First-principles data

r2SCAN shifted to the HSE06 gap gives Li3BS3 (Pnma) a n(0) of 1.94, an ε_inf of 3.78, a real refractive index (589 nm) of 2.00, a long-wavelength refractive-index anisotropy of 0.199, a refractive-index anisotropy at 589 nm of 0.227 and an Abbe number Vd of 24.
r2SCAN predicts that BaMg2S3 (Immm) (temp. 300 K) has a lattice thermal conductivity along the a axis within a single 100 nm grain of 2.5 W/mK, a lattice thermal conductivity along the b axis within a single 100 nm grain of 3.1 W/mK and a lattice thermal conductivity along the c axis within a single 100 nm grain of 1.6 W/mK.
r2SCAN gives K2SnO2 (P212121) a cV(298 K) of 0.483 J/(g K).
r2SCAN predicts that Ba2AgAu3Zn4 (P-4m2) (remark: metallic, and in good metals electrons carry most of the heat) has a K/G of 4.63, a longitudinal wave speed cL of 2.99 km s⁻¹, a shear sound velocity of 1.23 km s⁻¹, an average sound velocity of 1.39 km s⁻¹, a Debye temperature of 146 K and a minimum phonon thermal conductivity of 0.38 W/mK.
r2SCAN predicts that MgAuIn (F-43m) has a per-atom electron population of the occupied Au(5d) states of 9.7, a mean energy of the filled gold 5d states measured from the Fermi level of -5.16 eV, a per-atom electron population of the occupied In(5s) states of 1.5, a mean energy of the filled indium 5s states measured from the Fermi level of -5.45 eV, a per-atom electron population of the occupied In(5p) states of 2.6 and a mean energy of the filled indium 5p states measured from the Fermi level of -2.68 eV.
HSE06 gives MnGeN2 (P63/mmc) a density of states within about 0.2 eV of the Fermi energy of 0.115 states/eV per atom, a spin polarisation near the Fermi level of 69.28 % and a highest spin moment of any atom of 2.892 μ_B. In the lab, MnGeN2 (phase not stated) shows an ordered moment of 4.8 μB (for Mn, 4.2 K).
HSE06 gives the (001) surface of C30H28Co2N6O10 (P-1) (ending in N over 2 H, from the bulk band edges) a surface ionization energy of 6.72 eV.
r2SCAN gives Heusler MnCo2Si ((110) in-plane biaxial strain of +1.5%) a softest optical mode frequency at q = 0 (negative if unstable) of 259.0 cm^-1.
r2SCAN+U predicts that MnGaMoO6 (P42nm) has a hull distance of 39 meV per atom and a D_calc of 5.76 g/cm³.
r2SCAN+U predicts that Ga2V4O9 (C2/c) has a highest phonon frequency ω_max of 704 cm^-1, a highest Γ-point LO phonon wavenumber of 692 cm^-1, a ⟨ωph⟩ of 381 cm^-1, a Debye temperature from the first moment of the phonon density of states of 730 K, a widest phononic band gap of 0 cm^-1 and a zero-point energy of 70.8 meV per atom.
r2SCAN gives HfCrSi2 (Pbam) a Fermi-level DOS projected onto Hf 5d orbitals (per eV per Hf atom) of 0.43, a Fermi-level DOS projected onto Cr 3d orbitals (per eV per Cr atom) of 0.90 and a Fermi-level DOS projected onto Si 3p orbitals (per eV per Si atom) of 0.11.
r2SCAN with spin–orbit coupling predicts that hole carriers in LuHCl (R-3m) (remark: The undoped crystal's own electrons and holes change the coefficient by 10 μV/K or more up to 10²⁰ per cm³ at 300 K, up to 10²⁰ at 600 K and up to 10²⁰ at 900 K, and the second set's often at heavier doping and lower temperature too. Those values, of which some even have their sign reversed, hang on the overlap, and on giving electrons and holes the same relaxation time. r2SCAN can close a real gap. HSE06 gives these bands no gap) has a Seebeck coefficient (1e+18 cm⁻³ doping, 900 K) of -35 μV/K, a Seebeck coefficient (1e+19 cm⁻³ doping, 900 K) of -35 μV/K, a Seebeck coefficient (1e+20 cm⁻³ doping, 900 K) of -32 μV/K and a Seebeck coefficient (1e+21 cm⁻³ doping, 900 K) of 12 μV/K.
PBEsol predicts that In3Al2P3Sb2 (Imm2) (uniaxial strain ε = +1% along [100]) has an average volume per atom of 26.7 A^3/atom.
r2SCAN predicts that K3(CO3)2 (Pnnm) has a per-atom electron population of the occupied K(3p) states of 6.0, a mean energy of the filled potassium 3p states measured from the Fermi level of -12.09 eV, a per-atom electron population of the occupied C(2p) states of 1.3, a mean energy of the filled carbon 2p states measured from the Fermi level of -6.03 eV, a per-atom electron population of the occupied O(2p) states of 4.8 and a mean energy of the filled oxygen 2p states measured from the Fermi level of -3.22 eV.
r2SCAN gives RhPd6Ag (P4/mmm) an unscreened Drude ħω_p of 5.07 eV, a lowest of the three principal unscreened plasma energies of 4.36 eV, a lowest-energy plasmon of 7.63 eV, a negative of the ratio of the real to the imaginary part of the permittivity at 633 nm of 0.78, a solar absorptance of an opaque sample of 27 % and a visible light transmittance of a 10 nm film of 21 %.
r2SCAN+rVV10 with HSE06 band edges gives a native Se interstitial in tetradymite-type Sb2Te2Se (R-3m) (in the growth environment that most promotes this defect) (remark: further charges may be stable) an E_f(q = 0, EF = E_VBM) of 1.64 eV and an E_f(q = -2, EF = E_VBM) of 3.15 eV.
r2SCAN predicts that Pb2Hg4O(NO3)6 (Fd-3m) has an elastic stiffness C11 of 48.6 GPa, an elastic stiffness C12 of 36.7 GPa and an elastic stiffness C44 of 11.3 GPa.
HSE06 with spin–orbit coupling gives SiAsS (P-1) a Seebeck coefficient along the maximum-conductivity direction at zero doping and T = 900 K of -502 μV/K and an intrinsic Seebeck coefficient along the least conductive principal axis at 900 K of -83 μV/K.
HSE06 predicts that In2GaAlSb3As (P1) has a mean nearest-neighbour (NN) distance of gallium for a coordination number of 4 of 2.619 Å.
HSE06 predicts that MgZr2O5 (C2/m) has a calculated smallest direct gap of 5.34 eV.
r2SCAN predicts that Hf15ReO32 (P1) has a D_calc of 10.18 g/cm³, an energy relative to competing phases of 42 meV per atom and an atomisation energy per atom of 7.66 eV atom⁻¹.
r2SCAN+rVV10 predicts that CoHfTe2 (Cmce) has a Fermi-level DOS projected onto Co 3d orbitals (per eV per Co atom) of 0.43, a Fermi-level DOS projected onto Hf 5d orbitals (per eV per Hf atom) of 0.16, a Fermi-level DOS projected onto Te 5s orbitals (per eV per Te atom) of 0.003 and a Fermi-level DOS projected onto Te 5p orbitals (per eV per Te atom) of 0.13.
r2SCAN predicts that W5Sb4 (I4/m) has a Fermi-level DOS projected onto W 5d orbitals (per eV per W atom) of 0.77, a Fermi-level DOS projected onto Sb 5s orbitals (per eV per Sb atom) of 0.022 and a Fermi-level DOS projected onto Sb 5p orbitals (per eV per Sb atom) of 0.12.
r2SCAN predicts that M'-type yttrium tantalate has a lattice thermal conductivity along the most conductive direction at 300 K (BTE, r2SCAN) of 7.92 W/mK.
r2SCAN predicts that YSc2Rh4Zn (R-3m) has a Fermi-level DOS projected onto Y 4d orbitals (per eV per Y atom) of 0.23, a Fermi-level DOS projected onto Sc 3d orbitals (per eV per Sc atom) of 0.28, a Fermi-level DOS projected onto Rh 4d orbitals (per eV per Rh atom) of 0.15 and a Fermi-level DOS projected onto Zn 3d orbitals (per eV per Zn atom) of 0.007.
r2SCAN+rVV10 gives RbK2BiCl6 (R3) a m*_DOS (electrons) of 3.5 m₀, an effective density of states in the conduction band at 300 K of 1.7e+20 cm⁻³, a spacing of the two lowest CBs of 0.09 eV, a valence-band hole effective mass of 16 m₀, a hole density-of-states effective mass of 13 m₀ and a VB effective density of states at 300 K of 1.1e+21 cm⁻³.
PET-MAD, harmonic, on a structure that the potential relaxed and DFT didn't predicts that Ni3RuSb3 (P21) has a MLIP-predicted lowest ω_opt(Γ) (< 0 if imaginary) of 46 cm^-1, a MLIP highest zone-center phonon frequency without the non-analytical correction of 270 cm^-1, a minimum phonon frequency over cell-doubling q-points with a machine-learned interatomic potential (negative values denote imaginary frequencies) of 43 cm^-1, a MLIP minimum phonon frequency ω_min (negative if imaginary, otherwise 0) of 0 cm^-1, a highest phonon wavenumber calculated with a machine-learning force field of 270 cm^-1 and an average vibrational frequency calculated with a machine-learned force field of 147 cm^-1.
r2SCAN with HSE06 band edges gives Al vacancy in Sr6Sc2Al4O15 (C2) (site 4c at 0.19 0.04 0.76) (remark: further charges may be stable) an E(+3/+2) - E_VBM of 1.04 eV, an E_CBM - E(+3/+2) of 4.73 eV, an E(+2/+1) - E_VBM of 1.17 eV, an E_CBM - E(+2/+1) of 4.61 eV, an E(+1/0) - E_VBM of 1.71 eV and a donor ionization energy (+1/0) of 4.07 eV.
r2SCAN predicts that the (21-1) surface of NdCu2O4 (C2/c) (on: anion) has an energy of adsorption Ead of H bound to an anion of -1.99 eV.
r2SCAN predicts that K3Mo2O7Br (P63/mmc) has a hull distance of 12 meV per atom, an atomisation energy per atom of 4.89 eV atom⁻¹ and a D_calc of 3.42 g/cm³.
r2SCAN+rVV10 predicts that TaV3Se8 (P-6m2) has an average volume per atom of 21.0 A^3/atom.
r2SCAN predicts that CsRbLi4As2 (Pmm2) (remark: doubtful) has a directionally averaged hole effective mass (harmonic mean) of 0.464 m₀.